First-principles data

BaNi2Bi2 (C2/m) was studied in r2SCAN, where its mean Bader effective charge Q_B of Ba equals 1.27 e, its mean Bader effective charge Q_B of Ni equals -0.29 e and its mean Bader effective charge Q_B of Bi equals -0.34 e.
Within r²SCAN+rVV10, the NiSb(10-11) [P63/mmc]/SiC2N4(110) [Pn-3m] interface is found to have a minimum interfacial distance of 1.90 Å and an interface dipole of -1.13 eV.
Within r2SCAN, MgCu4Ge2 (R-3m) is found to have a distance between the nearest copper and germanium atoms of 2.44 Å, a shortest Cu–Cu distance of 2.47 Å and a distance between the nearest magnesium and germanium atoms of 2.87 Å.
BaAu3As (I4mm) was studied in r2SCAN, where its 5d-projected local density of states at the Fermi level per eV per barium atom equals 0.45, its 5d-projected local density of states at the Fermi level per eV per gold atom equals 0.063, its 4s-projected local density of states at the Fermi level per eV per arsenic atom equals 0.051 and its 4p-projected local density of states at the Fermi level per eV per arsenic atom equals 0.35.
Within r2SCAN, the Te 3d photoelectron line of Zr5Te4 (I4/m) (reference: NiTe2, in space group 164) is found to have a Fermi-level-referenced binding energy (BE) of 573.06 eV, a core-level binding energy shift of 0.44 eV, a core-level shift in the initial-state approximation of -0.18 eV and a screening contribution to the core-level shift of 0.62 eV.
Sn3Sb (Imm2) was studied in r²SCAN+rVV10, where its distance between the nearest tin and antimony atoms equals 3.03 Å and its shortest Sn–Sn distance equals 3.05 Å.
Within r2SCAN, Rb2GdF6 (P-62m) is found to have a net magnetic moment μ of 0.89 μB/atom.
MgCdZn4Se2Te4 (C222) was studied in PBEsol (remark: doubtful), where its ε_∞ (isotropic average) equals 8.022 and its directionally averaged long-wavelength refractive index equals 2.832.
Within r2SCAN, Au3InSn (P21/m) is found to have a reflectance at 450 nm of 68 %, a reflectance at 550 nm of 73 %, a reflectance at 633 nm of 74 % and a reflectance at 650 nm of 74 %.
Within PBEsol, Y3RuAu2 (P4/mmm) is found to have a lowest optical-branch frequency at the BZ center (negative for an imaginary mode) of 49.48 cm⁻¹, a ρ_ph(300 K) in the ab plane of 19.48 μΩ·cm, a phonon contribution to the c-axis resistivity at room temperature of 17.26 μΩ·cm, an electron-phonon mass enhancement parameter λ of 0.348 and an electronic mean free path at room temperature of 7.460 nm.
Within r2SCAN, F_{O}–C_{O} in c-In2O3 is found to have a binding energy E_b (positive = bound) for C_{O}⁺² + F_{O}⁺¹ -> (C_{O}-F_{O})⁺³ of -0.29 eV.
Er2CdS4 spinel was studied in r2SCAN, where its mean Bader atomic volume of erbium equals 14.7 Å³, its mean Bader atomic volume of cadmium equals 21.2 Å³ and its mean Bader atomic volume of sulfur equals 30.7 Å³.